Calculated properties

| formula | symmetry | case | measured | functional | remark | result |
|---|---|---|---|---|---|---|
| cubic Ba1 Na1 O6 Sb1 Sn1 | #216 | - | - | HSE06 | - | formation energy -1.88 eV/atom |
| tetragonal Pt3 Si1 | #127 | - | - | r2SCAN | - | plasma frequency 1.92 eV; rms Fermi velocity 3.49 ×10⁵ m/s; resistivity times mean free path 50.1 ×10⁻¹⁶ Ω m²; lowest plasma frequency 1.83 eV; highest plasma frequency 1.97 eV; resistivity times mean free path along best axis 48.9 ×10⁻¹⁶ Ω m² |
| Hf2CrN3 | Immm | +1.5% biaxial strain in the (001) plane | - | r2SCAN | - | lowest optical phonon at the zone centre (negative if imaginary) 130.2 cm⁻¹ |
| Ga1 Sb1 | - | on the r2SCAN+rVV10 structure | band gap 0.67 eV (298 K) | HSE06, changed by as much as spin-orbit coupling changes the semilocal one | - | calculated band gap 0.66 eV |
| tetragonal Pb1 Se1 Sn4 Te4 | #139 | - | - | PBEsol | without LO-TO splitting | highest zone-center phonon frequency 119 cm-1 |
| Ti5WSn2 | I4/mmm | - | - | r2SCAN | - | magnetisation 0.021 T; spin polarisation at Fermi level -9 % |
| non-crystalline SiO2–MgO (92 mol% SiO2, 8 mol% MgO) | - | - | - | r2SCAN | a learned potential made the glass | formation energy -2.905 eV/atom |
| hexagonal Ti(10-11)/cubic CdS(110) | - | - | Ti on CdS: Schottky barrier for electrons 0.84 eV (300 K, n-type; average where reported values spread) | r2SCAN+rVV10 with HSE06 band edges | this method failed a lab check: a barrier's change between two metals on one substrate | electron barrier 0.13 eV; hole barrier 1.98 eV |